Simulation summary

| Formula | Symmetry | Case | Theory | Os Mössbauer isomer shift with respect to the ¹⁸⁹Ir source [mm/s] |
|---|---|---|---|---|
| Ba2OsN4 | P21/m | 189Os Mössbauer spectrum | r2SCAN meta-GGA | -3.65 |
| OsCl4F2 | P-1 | Mössbauer hyperfine parameters of 189Os | r2SCAN+rVV10 | -0.42 |